DFT results

r2SCAN with HSE06 band edges predicts that the In(S) defect in LaInS3 (space group Pnma) (4c (0.35, 0.25, 0.51)) (remark: further charges may be stable) has a unpaired electrons (charge +3) of 0.00, a unpaired electrons (charge +2) of 1, a unpaired electrons (charge 0) of 1 and a unpaired electrons (charge -1) of 0.00.

r2SCAN+U gives Na2TlPuBr8 (space group P2/m) a calculated band gap of 0.79 eV.

HSE06 gives aluminum monoxycarbide (Al2CO) (space group R-3m) a calculated band gap of 1.76 eV.

LDA gives L12 TaCo3 (+2.4% (111) biaxial strain) a lowest optical phonon at the zone centre (negative if imaginary) of 159.4 cm⁻¹.

PBEsol predicts that PbSrAsSbO6 (space group F-43m) (remark: doubtful: the gap is so narrow that the bands may be inverted) has a mean electron effective mass of 0.23 m_e.

r2SCAN+rVV10 gives Cs2SnSb2S6 (space group P-3) a shear modulus of 16 GPa and a Young's modulus of 41 GPa.

r2SCAN predicts that Sc3Rh4Si4 (space group Immm) has a mean Bader basin volume (Sc) of 10.6 Å³, a mean Bader basin volume (Rh) of 19.3 Å³ and a mean Bader basin volume (Si) of 15.5 Å³.

r2SCAN gives Bi4Ru6O19 (space group P1) an energy above hull of 77 meV/atom, a cohesive energy of 4.62 eV/atom, a density of 8.00 g/cm³ and a formation energy with spin-orbit coupling of -1.077 eV/atom.

r2SCAN gives Mn2Ni3Pt2 (space group C2/m) an elastic constant (C44) of 116 GPa, an elastic constant (C55) of 73.3 GPa, an elastic constant (C66) of 108 GPa, an elastic constant (C15) of -22.2 GPa, an elastic constant (C25) of 0.2 GPa and an elastic constant (C35) of 33.1 GPa.

r2SCAN+rVV10 gives CrMnAsF (space group Pmmn) a volume of 14.3 Å³/atom.

r2SCAN predicts that Cu2PtAl (space group I-4m2) has a volume of 13.0 Å³/atom.

r2SCAN+rVV10 gives CsHgSiTe3 (space group C2/m) a nearest neighbours (Si–Si) of 2.34 Å, a nearest neighbours (Si–Te) of 2.48 Å, a nearest neighbours (Hg–Te) of 2.72 Å and a nearest neighbours (Cs–Te) of 3.73 Å.

PBEsol predicts that a (0001) film of Au3Cu (t_film ≈ 12 Å, surface ∥ parent {0001}_hex) (remark: doubtful) has a density of states within about 0.2 eV of the Fermi level of 0.321 states/eV per atom.

HSE06 + SOC predicts that electrons in Cu2ZnSnTe2Se2 (space group Fmm2) has a highest power factor over relaxation time (300 K) of 2.3 ×10¹⁰ W/(m K² s), a highest power factor over relaxation time (600 K) of 7.2 ×10¹⁰ W/(m K² s) and a highest power factor over relaxation time (900 K) of 15 ×10¹⁰ W/(m K² s).

r2SCAN gives Pd4AuGa (space group Cmmm) a reflectance (450 nm) of 51 %, a reflectance (550 nm) of 57 %, a reflectance (633 nm) of 63 % and a reflectance (650 nm) of 65 %.

r2SCAN+rVV10 gives Cs2PuI6 (space group Fm-3m) a volume of 45.3 Å³/atom.

r2SCAN predicts that ScGaSn2 (space group P4/mmm) has a colour CIELAB (L*) of 87, a colour CIELAB (a*) of 0.00, a colour CIELAB (b*) of 3 and a colour CIELAB (C*) of 3.

r2SCAN predicts that BaTh2GeNb2O12 (space group C2/c) has a bulk modulus of 139 GPa.

r2SCAN+rVV10 predicts that gallium arsenide (111)B/SrZn2P2(0001) has a work of separation of 1.11 J/m², a shortest distance across of 2.23 Å and an interface dipole of -0.241 eV.

r2SCAN gives Sr2Zn5Sn3 (space group P4mm) a permittivity at 633 nm (ε1) of 4.0 and a permittivity at 633 nm (ε2) of 25.

PBEsol gives Ti2HfC3 (space group Immm) a phonon-limited resistivity at 300 K of 15.8 μΩ cm.

r2SCAN gives aluminate sodalite Ca4Al6O12Te a shear modulus of 30.7 GPa, a Young's modulus of 83.0 GPa, a Poisson ratio of 0.35, a density of 2.77 g/cm³, a hydrostatic bulk modulus of 93.5 GPa and a universal anisotropy index of 0.49.

r2SCAN gives YMg2Pd2 (space group I4/mmm) a plasma frequency of 5.16 eV, a rms Fermi velocity of 6.80 ×10⁵ m/s, a resistivity times mean free path of 13.2 ×10⁻¹⁶ Ω m², a lowest plasma frequency of 5.12 eV, a highest plasma frequency of 5.25 eV and a resistivity times mean free path along best axis of 12.9 ×10⁻¹⁶ Ω m².

Experimentally, YScO3 (amorphous) has a static permittivity of 17 (film). r2SCAN+D3(BJ) gives yttrium scandate (YScO3) (space group P63/mmc) a static dielectric constant of 19.8.

r2SCAN predicts that SrNpIrO6 (space group P-31c) has an electron mass (in the ab plane) of 15 m_e and an electron mass (along c) of 7.2 m_e.

r2SCAN+U predicts that Li5Co3O8 (space group P1) has a mean Bader basin volume (Li) of 2.7 Å³, a mean Bader basin volume (Co) of 6.8 Å³ and a mean Bader basin volume (O) of 11.6 Å³.

PET-OMat-S (machine-learned potential) gives Mg2Ni2Si3 (space group C2/m) a formation energy of -0.35 eV/atom.

LDA predicts that the (010) surface of RuPtO4 (space group P21/c) (4.5 Å film) (remark: doubtful: it includes the strain energy of another functional's geometry) has a surface energy of 2.03 J/m2.

r2SCAN gives Fe3Co5 (space group Imm2) a nearest neighbours (Co–Co) of 2.42 Å and a nearest neighbours (Fe–Co) of 2.44 Å.

isotropic Eliashberg theory in r2SCAN predicts that YRu3B2 (space group P6/mmm) (spin-orbit: if heavy) has a superconducting temperature by isotropic Eliashberg theory in r2SCAN, with any correction for spin-orbit coupling of 3.6 K.

Experimentally, CaZn2 (Imma) has a formation enthalpy of -22.5 kcal/mol (298 K). PBE predicts that CaZn2 (space group Imma) has a formation energy of -0.30 eV/atom.

r2SCAN gives CrCo2InC (space group P4/mmm) a reflectance (450 nm) of 40 %, a reflectance (550 nm) of 45 %, a reflectance (633 nm) of 50 % and a reflectance (650 nm) of 51 %.